DFT results

Br4Li2Mg in Cmmm, lithium on the magnesium site (Li_Mg); r2SCAN with HSE06 band edges (remark: further charges may be stable); number of unpaired electrons in the 0 charge state 1; number of unpaired electrons in the -1 charge state 0.00
MgO2Zn in R-3m, vacancy on the zinc sublattice (V_Zn); r2SCAN with HSE06 band edges; number of unpaired electrons in the -1 charge state 1; number of unpaired electrons in the -2 charge state 0.00
Cu6NbVTe8 in P-42m, Si on V's site; r2SCAN+rVV10 with HSE06 band edges (remark: further charges may be stable); number of unpaired electrons in the 0 charge state 1; number of unpaired electrons in the -1 charge state 0.00
Ca3Ge2P4 in P2_1/c, silicon atom occupying a phosphorus lattice site (Si_P), reduced coordinates (0.49, 0.2, 0.77), position 4e; r2SCAN with HSE06 band edges; number of unpaired electrons in the 0 charge state 1; number of unpaired electrons in the -1 charge state 0.00
Na2HfSi2O7 in P-1, Si on Hf's site; r2SCAN with HSE06 band edges (remark: further charges may be stable); number of unpaired electrons in the +1 charge state 1; number of unpaired electrons in the 0 charge state 0.00
CuInS3Sr in P2_1/m, interstitial hydrogen atom (H_i); r2SCAN with HSE06 band edges; number of unpaired electrons in the +1 charge state 0.00; number of unpaired electrons in the 0 charge state 1; number of unpaired electrons in the -1 charge state 0.00
Mg3WO6 in R-3, interstitial W; r2SCAN with HSE06 band edges (remark: further charges may be stable); number of unpaired electrons in the +6 charge state 0.00; number of unpaired electrons in the +4 charge state 0.00; number of unpaired electrons in the +2 charge state 2; number of unpaired electrons in the +1 charge state 3; number of unpaired electrons in the 0 charge state 0.00
AlInO3 in P6_3/mmc, vacancy on the aluminum sublattice (V_Al); r2SCAN with HSE06 band edges (remark: further charges may be stable); number of unpaired electrons in the +2 charge state 3; number of unpaired electrons in the 0 charge state 3; number of unpaired electrons in the -2 charge state 1; number of unpaired electrons in the -3 charge state 0.00
strontium hexafluorozirconate (SrZrF6) in Cmme, lanthanum atom occupying a strontium lattice site (La_Sr); r2SCAN with HSE06 band edges (remark: further charges may be stable); number of unpaired electrons in the +1 charge state 0.00; number of unpaired electrons in the 0 charge state 1
L-antimony(III) oxide fluoride in Pnma, tin atom occupying an antimony lattice site (Sn_Sb); r2SCAN+rVV10 with HSE06 band edges; number of unpaired electrons in the +1 charge state 0.00; number of unpaired electrons in the 0 charge state 1; number of unpaired electrons in the -1 charge state 0.00
rock-salt lanthanum monophosphide, carbon atom occupying a phosphorus lattice site (C_P); r2SCAN+rVV10 with HSE06 band edges (remark: further charges may be stable); number of unpaired electrons in the 0 charge state 1
β-trisilicon tetranitride in P6_3/m, interstitial oxygen atom (O_i); r2SCAN with HSE06 band edges; number of unpaired electrons in the +1 charge state 1; number of unpaired electrons in the 0 charge state 0.00; number of unpaired electrons in the -1 charge state 1; number of unpaired electrons in the -2 charge state 0.00
SrSn(PO4)2 in C2/c, N on O's site, site 8f at 0.16 0.46 0.4; r2SCAN with HSE06 band edges; number of unpaired electrons in the +1 charge state 0.00; number of unpaired electrons in the 0 charge state 1; number of unpaired electrons in the -1 charge state 0.00
B2BaHfO6 in R-3c, beryllium atom occupying a boron lattice site (Be_B); r2SCAN with HSE06 band edges (remark: further charges may be stable); number of unpaired electrons in the +2 charge state 1; number of unpaired electrons in the 0 charge state 1; number of unpaired electrons in the -1 charge state 0.00
PdF4 in Fdd2, F vacancy, site 16b at 0.11 0.09 0.78; r2SCAN with HSE06 band edges; number of unpaired electrons in the 0 charge state 1
MgSe4Y2 in Fd-3m, calcium atom occupying an yttrium lattice site (Ca_Y); r2SCAN+rVV10 with HSE06 band edges (remark: further charges may be stable); number of unpaired electrons in the 0 charge state 1; number of unpaired electrons in the -1 charge state 0.00
AgAuO2 in P21/c, Cl on O's site; r2SCAN with HSE06 band edges (remark: further charges may be stable); number of unpaired electrons in the +1 charge state 0.00; number of unpaired electrons in the 0 charge state 1; number of unpaired electrons in the -1 charge state 2
dicalcium stannate (Ca2SnO4) in Imma, chlorine atom occupying an oxygen lattice site (Cl_O), Wyck. 8h, x/a = 0, y/b = 0.04, z/c = 0.25; r2SCAN with HSE06 band edges; number of unpaired electrons in the +1 charge state 0.00; number of unpaired electrons in the 0 charge state 1; number of unpaired electrons in the -1 charge state 0.00
Ge2S4Si in P2_1/c, nitrogen atom occupying a sulfur lattice site (N_S), reduced coordinates (0.19, 0.62, 0.71), position 4e; r2SCAN+rVV10 with HSE06 band edges; number of unpaired electrons in the +1 charge state 0.00; number of unpaired electrons in the 0 charge state 1; number of unpaired electrons in the -1 charge state 0.00
carbon (C) in Fd-3m, interstitial phosphorus atom (P_i); r2SCAN with HSE06 band edges; number of unpaired electrons in the +2 charge state 1; number of unpaired electrons in the +1 charge state 0.00; number of unpaired electrons in the 0 charge state 1; number of unpaired electrons in the -1 charge state 0.00; number of unpaired electrons in the -2 charge state 1
Sc2O2S in P63/mmc, interstitial S; r2SCAN with HSE06 band edges; number of unpaired electrons in the +2 charge state 0.00; number of unpaired electrons in the +1 charge state 1; number of unpaired electrons in the 0 charge state 0.00; number of unpaired electrons in the -2 charge state 0.00
AgNbRb2S4 in Fddd, barium atom occupying a rubidium lattice site (Ba_Rb); r2SCAN+rVV10 with HSE06 band edges (remark: further charges may be stable); number of unpaired electrons in the +1 charge state 0.00; number of unpaired electrons in the 0 charge state 1
hafnium trisulphide (HfS3) in P2_1/m, vacancy on the hafnium sublattice (V_Hf); r2SCAN+rVV10 with HSE06 band edges; number of unpaired electrons in the -1 charge state 1; number of unpaired electrons in the -2 charge state 0.00
fergusonite yttrium orthoniobate in C2/c, chlorine atom occupying an oxygen lattice site (Cl_O), site (0.16, 0.29, 0.66), multiplicity 8, Wyckoff letter f; r2SCAN with HSE06 band edges (remark: further charges may be stable); number of unpaired electrons in the +1 charge state 0.00; number of unpaired electrons in the 0 charge state 1; number of unpaired electrons in the -1 charge state 0.00